We ran r2SCAN on Si substituting for Ga in LaGa (C2/c) (1 in 14) and found that its substitutional energy is -0.32 eV.

We ran DD-RSH-CAM on an indium-on-rubidium antisite defect in InRbCs<sub>2</sub>P<sub>2</sub> (Ibam) (remark: further charges may be stable) and found that its (2+/0) level relative to the valence band maximum is 0.67 eV and its (2+/0) level's depth below the conduction band minimum is 1.25 eV.

We ran r2SCAN on Au<sub>5</sub>Pt<sub>3</sub> (Cmmm) and found that its average imaginary part of the interband relative permittivity (800–2500 nm) is 29.

We ran r²SCAN+rVV10 on TlBr<sub>3</sub> (R-3) and found that its calculated smallest direct gap is 1.90 eV and its calculated E<sub>gap</sub> with SO coupling is 1.71 eV.

When Hf6CdBi2 (P-62m) is calculated with PBEsol, the formation enthalpy is -0.09 eV per atom.

When Bi2Si2O7 (C2/m) is calculated with HSE06, the high-frequency dielectric constant ε<sub>∞</sub> is 3.82, the n is 1.95, the Δn is 0.139, the below-bandgap Fresnel reflectance is 0.104 and the α<sub>el</sub> is 17.6 Å³ per formula unit.

When CaCrTi(PO4)3 (R3c) is calculated with r²SCAN+U and HSE06, the high-frequency dielectric constant ε<sub>∞</sub> is 3.10, the lattice contribution to the static dielectric constant is 7.13, the n is 1.76, the Δn is 0.023, the below-bandgap Fresnel reflectance is 0.076 and the α<sub>el</sub> is 22.4 Å³ per formula unit.

We ran r2SCAN on AlGa<sub>2</sub>Ir (Cmcm) and found that its abs(C<sub>Q</sub>) for Al is 17.9 MHz and its maximum aluminum nuclear quadrupole resonance (NQR) frequency is 4.78 MHz.

We ran DD-RSH-CAM on a fluorine monovacancy in BaGaBO<sub>3</sub>F<sub>2</sub> (P6<sub>3</sub>/m) and found that its (+/−) level relative to the valence band maximum is 6.94 eV and its (+/−) level's depth below the conduction band minimum is 2.75 eV.

When Th3N4 (R-3m) (at 600 K) is calculated with r2SCAN, the lattice thermal conductivity κ<sub>L</sub> is 2.8 W/m-K, the lattice thermal conductivity κ<sub>l</sub> in the absence of isotopic disorder is 2.8 W/m-K, the κ<sub>lat</sub> (grain size 100 nm) is 2.2 W/m-K, the lattice thermal diffusivity is 1.2 mm²/s, the volumetric specific heat at constant volume is 2.32 MJ/(m³ K) and the heat-capacity-weighted anharmonic linewidth (% of frequency) is 7.6.

When Al2NP (Pmn21) (at 3 GPa) is calculated with PBEsol, the softest optical mode frequency at q = 0 (negative if unstable) is 72.58 cm^-1, the mean κ<sub>lat</sub> (T = 300 K) is 27.39 W/m-K and the isotopically pure lattice thermal conductivity κ<sub>pure</sub> at 300 K, averaged over x, y and z is 27.40 W/m-K.

We ran r2SCAN on TaZrC (Pmmn) and found that its DOS at the Fermi level is 0.48 per eV per atom.

We ran r2SCAN on α-BiB3O6 (C2) and found that its mean on-site force constant Φ<sub>ii</sub> of Bi is 242 N/m, its mean on-site force constant Φ<sub>ii</sub> of B is 600 N/m and its mean on-site force constant Φ<sub>ii</sub> of O is 404 N/m.

We ran r2SCAN on CmHPo (P-6m2) and found that its average QTAIM atomic volume of Cm is 20.5 Å^3, its average volume of hydrogen atoms by Bader partitioning is 8.6 Å^3 and its average volume of polonium atoms by Bader partitioning is 36.7 Å^3.

When NbRh2Pt (P4/mmm) is calculated with r2SCAN, the Nb-site V<sub>zz</sub> is 0.54 ×10²¹ V/m², the EFG asymmetry (Nb) is 0.00, the abs(C<sub>Q</sub>) for Nb is 4.15 MHz, the maximum niobium nuclear quadrupole resonance (NQR) frequency is 0.691 MHz and the Rh-site V<sub>zz</sub> is -3.21 ×10²¹ V/m².

We ran r²SCAN+rVV10 on Sr<sub>8</sub>P<sub>5</sub>H (I-4) and found that its atomic volume is 27.8 Å^3/atom.